Formula & Space group & Case & Functional & Remark & Result \\
\hline
Tb2Ni2In & P4/mbm & - & r²SCAN & - & (ρλ)_max (worst transport axis) 17.4 ×10⁻¹⁶ Ω m² \\
Al$_{2}$CFe$_{4}$ & I4$_{1}$/amd & - & r²SCAN & - & plasma frequency 2.03 eV; r.m.s. Fermi speed 2.56 ×10⁵ m/s; ρ$_{0λ}$ product 33.8 ×10⁻¹⁶ Ω m²; minimum plasma energy ħω_p 0.96 eV; highest plasma frequency ω$_{p}$ in any direction 2.39 eV; electrical resistivity times electron mean free path (ρ·λ) for transport along the best axis 25.0 ×10⁻¹⁶ Ω m² \\
AlAsV$_{6}$ & Pm$\bar{3}$ & - & r²SCAN & - & total magnetic moment per atom 0.17 μB/atom \\
Cl$_{6}$LiPbRb & P312 & - & r2SCAN+rVV10 & - & electron occupation of the 4p subshell per rubidium atom 6.0; band center ε_4p − E$_{VBM}$ of occupied Rb states -8.13 eV; electron occupation of the 6s subshell per lead atom 1.3; band center ε_6s − E$_{VBM}$ of occupied Pb states -7.39 eV; electron occupation of the 6p subshell per lead atom 1.6; electron occupation of the 3p subshell per chlorine atom 5.5 \\
Cl$_{4}$O$_{2}$PuRb$_{2}$ & C2/m & - & r2SCAN+U & - & E_above_hull 0.0 meV atom⁻¹; density 3.99 g cm⁻³ \\
ordered AgTe$_{0.5}$S$_{0.5}$ & P1 & - & r²SCAN & - & mean atoms-in-molecules (AIM) basin volume for Ag 20.1 Å3; mean atoms-in-molecules (AIM) basin volume for Te 28.6 Å3; mean atoms-in-molecules (AIM) basin volume for S 22.7 Å3 \\
AgInSe$_{4}$Zn$_{2}$ & I$\bar{4}$ & light: sun, lifetime: 1, gap: HSE06, bands: semilocal, shift: -0.25 & a photovoltaic cell's simulation (drift-diffusion from r2SCAN+rVV10 and HSE06, with an input set by hand) & with an input set by hand & power conversion efficiency (PCE) under sunlight 15.4 %; Voc (solar illumination) 0.52 V; I$_{sc}$ per watt of incident sunlight 408 mA/W; solar cell fill factor in sunlight 72 % \\
Li$_{2}$MnO$_{4}$Si & Pc & - & r2SCAN+U & - & incompressibility 88 GPa \\
C$_{3}$NbTa$_{2}$ & P$\bar{3}$m1 & - & r²SCAN & - & incompressibility 330 GPa \\
AuO$_{6}$PdPt$_{2}$ & Cmmm & - & r²SCAN & - & electron occupation of the 4d subshell per palladium atom 8.5; palladium 4d band centre (filled states only, Fermi level at zero) -2.67 eV; electron occupation of the 5d subshell per platinum atom 7.7; platinum 5d band centre (filled states only, Fermi level at zero) -4.47 eV; electron occupation of the 5d subshell per gold atom 9.3; gold 5d band centre (filled states only, Fermi level at zero) -2.99 eV \\
Na$_{2}$PbSeTe & Cmcm & - & r2SCAN+rVV10 shifted to the HSE06 gap & - & long-wavelength refractive index 2.78; high-frequency relative permittivity 7.74; refractive index n (λ = 589 nm) 3.59; zero-frequency electronic birefringence Δn(0) 0.544; birefringence at 589 nm 1.308; optical absorption edge at 1 μm⁻¹ (direct transitions only) 1.52 eV \\
AuS$_{2}$Ti & R$\bar{3}$m & - & r²SCAN & - & real part of the dielectric constant at a wavelength of 633 nm 4.6; ε$_{2}$ at 633 nm 7.9 \\
MnFe4Pt3Co4 & Pmmm & - & GGA-PBEsol & doubtful: it relaxed to a cell whose proportions differ from the given one's by over 8% & volume per atom 12.2 Å³/atom \\
Ga$_{2}$MgNiRh$_{4}$ & P4/mmm & - & r2SCAN + SOC & - & MAE density -0.21 MJ/m³; magnetic anisotropy ΔE -0.14 meV per magnetic atom; spin magnetization 0.25 T \\
MgO$_{4}$ZnZr & Imma & temperature: 300 K & r²SCAN & - & frequency at which the normalised accumulated lattice thermal conductivity for 100 nm crystallites reaches 50% 91 1/cm; frequency at which the normalised accumulated lattice thermal conductivity for 100 nm crystallites reaches 90% 248 1/cm \\
CsInNpSe$_{3}$ & P2$_{1}$/m & 237Np Mössbauer effect & r2SCAN+rVV10 & - & Np isomer shift δ (vs. NpAl$_{2}$) 12 mm/s \\